{"formula": "copper magnesium oxide CuMg4O5", "sg": "P1, #1", "xc": "r2SCAN+U", "remark": "the magnetic order is undecided", "net magnetic moment [μB per formula unit]": 1.0}
{"formula": "FeCo2Ge", "sg": "P4/mmm", "xc": "TM", "net magnetic moment [μB per formula unit]": 5.44}
{"formula": "lithium neodymium titanium oxide Li6Nd8Ti16O47", "sg": "Pm, #6", "xc": "r²SCAN", "remark": "4f moments left out", "net magnetic moment [μB per formula unit]": 0.00}
{"formula": "yttrium copper oxide YCuO3", "sg": "Pnma, #62", "xc": "r2SCAN+U+rVV10", "net magnetic moment [μB per formula unit]": 0.00}
{"formula": "F3 Mn8 O13", "sg": "P1, #1", "xc": "r2SCAN+U", "net magnetic moment [μB per formula unit]": 27.00}
{"formula": "Zr3TiPt2", "sg": "Fd-3m", "xc": "r²SCAN", "net magnetic moment [μB per formula unit]": 0.00}
{"formula": "silver magnesium sulfide Ag2Mg3S4", "sg": "I222, #23", "xc": "GGA-PBE", "net magnetic moment [μB per formula unit]": 0.00}
{"formula": "intermetallic Cs2Hg3Sn2", "sg": "P-43m, #215", "xc": "GGA-PBE", "net magnetic moment [μB per formula unit]": 0.00}
{"formula": "niobium zirconium titanium oxide Nb2ZrTiO8", "sg": "Pm, #6", "xc": "PBE+U", "remark": "another spin order may be lower", "net magnetic moment [μB per formula unit]": 1.16}
{"formula": "Ru2Ag", "sg": "P-6m2", "xc": "GGA-PBEsol", "net magnetic moment [μB per formula unit]": 0.31}
{"formula": "barium hafnium phosphide BaHfP2", "sg": "P4/nmm, #129", "xc": "r²SCAN", "net magnetic moment [μB per formula unit]": 0.00}
{"formula": "titanium niobium antimonide Ti3Nb2Sb", "sg": "P-1, #2", "xc": "r²SCAN", "remark": "the magnetic order is undecided", "net magnetic moment [μB per formula unit]": 0.84}
{"formula": "Li2CuW2O8", "sg": "P-1", "xc": "r²SCAN", "net magnetic moment [μB per formula unit]": 0.00}
{"formula": "MnBiAsO", "sg": "P4/nmm", "xc": "r2SCAN+rVV10", "net magnetic moment [μB per formula unit]": 0.00}
{"formula": "C1 O1 Ti3", "sg": "C2/c, #15", "xc": "r²SCAN", "net magnetic moment [μB per formula unit]": 0.00}
{"formula": "cadmium beryllium selenide Cd3BeSe4", "sg": "I-42m, #121", "xc": "HSE06+D3", "net magnetic moment [μB per formula unit]": 0.00}
{"formula": "strontium phosphide (Sr3P2)", "sg": "P-3m1, #164", "xc": "LAK", "net magnetic moment [μB per formula unit]": 0.00}
{"formula": "MnNiCd6", "sg": "P4/mmm", "xc": "GGA-PBEsol", "remark": "another spin order may be lower", "net magnetic moment [μB per formula unit]": 3.51}
{"formula": "hexagonal lanthanum oxide", "xc": "PBE0", "net magnetic moment [μB per formula unit]": 0.00}
{"formula": "wurtzite-kesterite copper zinc silicon sulfide", "xc": "HSE", "net magnetic moment [μB per formula unit]": 0.00}
{"formula": "Fe3Al", "sg": "Immm", "xc": "PBEsol+SOC", "net magnetic moment [μB per formula unit]": 5.78}
{"formula": "strontium titanium vanadium oxide Sr3TiV2O9", "sg": "P-3m1, #164", "xc": "PBE+U", "remark": "other calculations of this phase find no net moment", "net magnetic moment [μB per formula unit]": 2.00}
{"formula": "lithium molybdenum fluoride LiMo2F7", "sg": "C2/m, #12", "xc": "r2SCAN+U", "net magnetic moment [μB per formula unit]": 6.0}
{"formula": "magnesium cadmium oxide MgCd4O5", "sg": "C2/m, #12", "xc": "HSE", "net magnetic moment [μB per formula unit]": 0.00}